DFT results

DFT (r2SCAN) gives Sc2MgAl5 in Amm2 a small-sphere absorption in water over the 400–700 nm range of 12 μm²/μm³ and a small-sphere absorption in water over the 700–1350 nm range of 4.3 μm²/μm³.

DFT (r2SCAN) predicts that K3Na(SeS)(CO3) in P1 has a V/N of 22.1 Å³ per atom.